Calculated properties

compound; space group; case; method; remark; defect formation energy [eV]
FrLiMgTe2; I-4m2; neutral Mg vacancy, 25-atom cell, from the pure elements; r2SCAN; -; 4.25
Sr4Zn3Ga; Pmm2; neutral Ga-site vacancy, 32-atom cell, μi = μi(pure element); HSE06; doubtful: it includes the strain energy of another functional's geometry; 1.23
Sc5Zr4N10; C2/m; neutral N-site vacancy, N-rich; r2SCAN; -; 2.90
ZrIn2Al; I4/mmm; neutral Zr antisite on the In site, 36-atom cell, μi = μi(pure element); HSE06; doubtful: it includes the strain energy of another functional's geometry; 0.72
Sc4PtIn3; P4/mmm; neutral In-on-Pt antisite, 32-atom cell, from the pure elements; TM; doubtful: it includes the strain energy of another functional's geometry; 1.53
Sc3GeN2; P63/mmc; neutral N vacancy, N-rich; r2SCAN; -; 5.02
WSeS; P-6m2; neutral Se-site vacancy, Se-rich; r²SCAN+rVV10; -; 2.66
Fe3C; P6322; neutral O interstitial, 24-atom cell, μi = μi(pure element); r2SCAN; -; -1.05
K2TiRuO6; Fm-3m; neutral Ru antisite on the Ti site, 40-atom cell, μi = μi(pure element); PBEsol; -; 6.24
InAl5P2Sb4; P1; neutral P antisite on the Al site (site 5 of 5), 36-atom cell, μi = μi(pure element); HSE06; doubtful: it includes the strain energy of another functional's geometry; 2.40